Simulation summary

r2SCAN+rVV10 predicts that Zn2Si2SbAs3 (space group C2) has a unit-cell volume of 361.9 Å³ and a number of atoms in the cell of 16. r2SCAN+rVV10 predicts that Cs2Ag2MnTe4 (space group I-4m2) has a volume of the unit cell of 1199 Å³, a number of atoms in the cell of 36 and a volume per atom of 33.31 Å³.